DFT results

With Boltzmann equation in the hybrid HSE06, we obtain for wurtzite GaP [P63mc] (temperature: 300) an average lattice thermal conductivity at room temperature (HSE06) of 114.2 W/(m·K), a LTC in the most thermally resistive direction at room temperature from the phonon Boltzmann equation at the HSE06 level of 109.38 W/(m·K), a κ$_{ph}$ anisotropy ratio (max/min, 300 K, HSE06-BTE) of 1.07, a mean frequency-normalised phonon linewidth at room temperature from HSE06 Boltzmann transport of 0.54 % and a wave-like tunneling fraction of κ$_{L}$ at room temperature from the Boltzmann transport equation with HSE06 of 0.04 %. In the lab, GaP (F-43m) shows a thermal conductivity of 110 W/(m K) (298 K, undoped).